Simulation summary

According to DFT-r2SCAN, CN3Ta3W [Pmm2, #25] has a unit cell volume of 85.52 Å³ and a number of formula units Z of 1. At the DFT-r2SCAN level, KGd(CO3)2 [P3m1] shows a unit cell volume of 130.7 Å³, a number of atoms in the cell of 10 and a volume per atom of 13.07 Å³. According to DFT-PBE, CsGeRu [P4/nmm, #129] has a unit cell volume (6 atoms) of 235.9 Å³ and a volume per atom of 39.32 Å³. According to r2SCAN+D4, Bi7RhGe8Te20 [P3m1] has a unit cell volume (36 atoms) of 1110 Å³. At the DFT-PBEsol level, FeIr2Mg [Fm-3m, #225] shows a unit cell volume of 219.5 Å³ and a number of formula units Z of 4. According to PET-OMat-S (machine-learned potential), AuCu2PtZn4 [Pmmm, #47] has a unit cell volume (Z = 1) of 114.1 Å³ and a volume per atom of 14.26 Å³. At the DFT-r2SCAN level, Hf2InNb2 [I4/mmm, #139] shows a unit cell volume (10 atoms) of 202.6 Å³. According to GFN1-xTB (tight binding), S3Se5W4 [P3m1, #156] (remark: doubtful: it relaxed to a cell whose proportions differ from the given one's by over 8%) has a unit cell volume of 216.9 Å³ and a number of formula units Z of 1. According to r2SCAN+rVV10, TiMoN2 [Imm2] has a unit cell volume of 78.08 Å³ and a number of atoms in the cell of 8. According to DFT-r2SCAN, Na3Mn4P4 [P4mm] has a unit cell volume (11 atoms) of 217.7 Å³. At the PET-OMAD-S (machine-learned potential) level, PdCu [R-3m] shows a unit cell volume (hexagonal axes, 6 atoms) of 78.66 Å³. According to DFT-r2SCAN, B3BiC3LuPdSc [R3, #146] has a unit cell volume (hexagonal axes) of 436.2 Å³ and a number of atoms in the cell of 30. At the WC level, BeZnSeTe [P3m1] shows a unit cell volume (4 atoms) of 90.78 Å³ and a volume per atom of 22.69 Å³. According to r2SCAN+D4, cotunnite-type SrH2 [Pnma] has a unit cell volume of 174.8 Å³ and a number of formula units Z of 4. At the r2SCAN+U level, AsMnNaO4 [Pnma, #62] shows a unit cell volume (28 atoms) of 357.6 Å³ and a volume per atom of 12.77 Å³. According to r2SCAN+rVV10, Cl2F4Sr3 [Amm2, #38] has a unit cell volume (Z = 2) of 319.0 Å³. At the DFT-r2SCAN level, CLaN2O2Y [P3m1, #156] shows a unit cell volume (Z = 1) of 106.9 Å³. At the SOGGA11-X level, BHg2LiSe4 [I-4, #82] shows a unit cell volume of 373.7 Å³ and a number of formula units Z of 2. At the optB88-vdW level, 2H-tungsten diselenide [P63/mmc, #194] shows a unit cell volume of 129.1 Å³, a number of formula units Z of 2 and a volume per atom of 21.52 Å³. At the r2SCAN+rVV10 level, Cu2NiS6W [P21, #4] shows a unit cell volume of 402.6 Å³, a number of formula units Z of 2 and a volume per atom of 20.13 Å³. At the DFT-r2SCAN level, NbNiSi3Ti [Amm2, #38] shows a unit cell volume of 168.1 Å³, a number of formula units Z of 2 and a volume per atom of 14.01 Å³. According to DFT-r2SCAN, Cr2O8Sc2Ti [C2/m, #12] has a unit cell volume of 281.6 Å³ and a number of atoms in the cell of 26. According to DFT-r2SCAN, CuHg2AlTe4 [I-4] has a unit cell volume (16 atoms) of 497.9 Å³. According to PBE+U, CaRhCrO4 [P212121] has a unit cell volume (28 atoms) of 370.7 Å³. According to DFT-PBEsol, CoCs2FS2 [P-3m1, #164] has a unit cell volume (6 atoms) of 126.6 Å³. According to HISS+SOC, BGa2Ir3 [Pmm2, #25] has a unit cell volume of 77.64 Å³, a number of atoms in the cell of 6 and a volume per atom of 12.94 Å³. According to DFT-r2SCAN, zirconium silicon sulfide [P4/nmm, #129] has a unit cell volume (Z = 2) of 102.5 Å³. At the MACE-MPA-0 (machine-learned potential) level, ordered Mg0.5Hg0.5Se [R3m, #160] shows a unit cell volume (hexagonal axes) of 348.6 Å³ and a number of atoms in the cell of 12. At the PBE+U level, Co3DyMn4O12 [Im-3, #204] shows a unit cell volume of 409.6 Å³, a number of formula units Z of 2 and a volume per atom of 10.24 Å³. At the DFT-r2SCAN level, Pd3Te2 [Cmcm, #63] shows a unit cell volume (Z = 4) of 396.6 Å³. According to DFT-r2SCAN, Au2InBi [P-6m2] has a unit cell volume (Z = 1) of 96.28 Å³. At the DFT-r2SCAN level, FeNi3Pt4 [I4/mmm, #139] shows a unit cell volume (16 atoms) of 212.9 Å³.